DFT results

Task: estimate the PET-OMAD-S (machine-learned potential) result for Pd₂Au₃ (space group I4/mmm, no. 139) (remark: without LO-TO splitting).
Answer: highest-frequency Γ mode without LO–TO splitting 188 1/cm

Task: estimate the DFT (r2SCAN) result for InAuTi (space group F4̄3m, no. 216) (remark: without LO-TO splitting).
Answer: highest-frequency Γ mode without LO–TO splitting 198 1/cm